DFT results

compound; symmetry; method; result
rhombohedral NaCrSe₂; R3̄m, No. 166; PBEsol; volume of the unit cell (hexagonal axes, 12 atoms) 241.9 Å³
C15H10Br2ClHgN3O; P-1; r²SCAN+rVV10; "volume of the unit cell 784.1 Å³; number of atoms in the cell 66"
rhombohedral Pb₈Bi₄I₃Br; R3̄m, No. 166; r2SCAN; "volume of the unit cell (hexagonal axes) 1779 Å³; number of formula units Z 3"
monoclinic Y₃ScGeBiSe₂; Pm, No. 6; optB88-vdW; volume of the unit cell (Z = 1) 204.3 Å³
rhombohedral Sn₃Te₂Se; R32, No. 155; HSE06; "volume of the unit cell (hexagonal axes) 546.4 Å³; number of formula units Z 3"
ZnAl2O4 spinel; Fd-3m; r2SCAN; "volume of the unit cell 527.5 Å³; number of formula units Z 8"
monoclinic BaSrSnS₄; P2₁/m, No. 11; r2SCAN; "volume of the unit cell 402.8 Å³; number of formula units Z 2; volume per atom 28.77 Å³"
trigonal Sc₃Zn₂Ga; P3̄m1, No. 164; MS1; volume of the unit cell (6 atoms) 112.7 Å³